First-principles data

According to r2SCAN meta-GGA, Mo9ScY2 (R-3m) has a conventional cell volume (hexagonal axes) of 684.9 Å³ and a number of formula units Z of 3.
According to PBE+U, GdEuBr5 (C2/c) has a conventional cell volume (28 atoms) of 842.5 Å³.